Q: What does DFT (PBEsol) give for tetragonal NbO₆Sr₂Ti [I4/m]?
A: The unit cell volume is 246.8 Å³ and the number of formula units Z is 2.

Task: estimate the r²SCAN+rVV10 result for tetragonal Ga₂Te₃ [I-4].
Answer: unit cell volume (Z = 8) 1240 Å³

Task: estimate the DFT (r2SCAN) result for hexagonal AlC₂Hf [P-6m2].
Answer: conventional cell volume 53.19 Å³ and number of formula units Z 1

Task: estimate the DFT (r2SCAN) result for tetragonal KNdO₈W₂ [I-4].
Answer: cell volume 345.4 Å³ and number of atoms in the cell 24

Q: What does DFT (r2SCAN) give for orthorhombic Sb₂Sc₇Te₂ [Imm2]?
A: The unit-cell volume (22 atoms) is 525.8 Å³.

Task: estimate the Stillinger-Weber (force field) result for trigonal ordered Hg₀.₅Zn₀.₅Se₀.₅Te₀.₅ [P3m1].
Answer: volume of the unit cell 224.0 Å³ and number of atoms in the cell 8

Task: estimate the DFT (PBEsol) result for MgZnO2 [R-3m].
Answer: unit cell volume (hexagonal axes) 115.0 Å³ and number of formula units Z 3

Q: What does DFT (PBEsol) give for Ti2CuPb [P4/mmm]?
A: The cell volume V is 66.59 Å³ and the number of formula units Z is 1.

Q: What does PET-OMAD-S (machine-learned potential) give for CuInTe2 [R3m]?
A: The cell volume V (hexagonal axes) is 354.8 Å³ and the number of atoms in the cell is 12.

Task: estimate the DFT (r2SCAN) result for triclinic CeHf₃O₈ [P-1].
Answer: conventional cell volume 293.3 Å³ and number of atoms in the cell 24

Q: What does DFT (r2SCAN) give for Y2Pt3Cu [P63/mmc]?
A: The conventional cell volume is 216.8 Å³, the number of formula units Z is 2 and the volume per atom is 18.07 Å³.

Task: estimate the PET-MAD (a learned potential that was trained on r²SCAN), at its own relaxed structure and not DFT's result for NbPt3 [P21/m].
Answer: cell volume V (Z = 4) 250.4 Å³

Q: What does PET-MAD-S 1.6 (machine-learned potential) give for tetragonal AlGaP₂ [P-4m2]?
A: The unit-cell volume is 81.56 Å³ and the number of formula units Z is 1.

Task: estimate the DFT (PBEsol) result for orthorhombic ordered In₀.₅Ga₀.₅As [Pmmn].
Answer: cell volume (8 atoms) 195.8 Å³

Q: What does MACE-MPA-0 (machine-learned potential) give for dyscrasite (Ag₃Sb) [Pmm2]?
A: The unit cell volume (Z = 1) is 80.94 Å³.

Task: estimate the DFT (PBEsol) result for orthorhombic O₄ScTa [Cmmm].
Answer: cell volume V 142.0 Å³ and number of formula units Z 2

Q: What does DFT (PBEsol) give for rhombohedral ClCsF₆ [R-3]?
A: The cell volume V (hexagonal axes) is 424.8 Å³, the number of formula units Z is 3 and the volume per atom is 17.70 Å³.

Q: What does DFT (PBE) give for hexagonal CaS₆SnY₂ [P-6m2]?
A: The unit cell volume (10 atoms) is 260.9 Å³ and the volume per atom is 26.09 Å³.

Task: estimate the DFT (r2SCAN) result for hexagonal O₂Si [P6₂22].
Answer: cell volume 122.8 Å³ and number of formula units Z 3

Q: What does DFT (r2SCAN) give for orthorhombic Nb₂O₆Sr [Amm2]?
A: The unit cell volume (90 atoms) is 1242 Å³.

Task: estimate the DFT (LDA) result for rock-salt BrNa [Fm-3m].
Answer: unit-cell volume 194.1 Å³ and number of formula units Z 4

Q: What does optB88-vdW give for tetragonal BaO₆PbTi₂ [P4/mmm]?
A: The volume of the unit cell is 127.4 Å³ and the number of atoms in the cell is 10.

Q: What does r²SCAN+rVV10 give for tetragonal NbO₄Sr₂ [I4/mmm]?
A: The volume of the conventional unit cell is 202.6 Å³, the number of atoms in the cell is 14 and the volume per atom is 14.47 Å³.

Task: estimate the DFT (r2SCAN) result for orthorhombic LiSm₂Te₅Y [Cmc2₁].
Answer: cell volume 1144 Å³ and number of formula units Z 4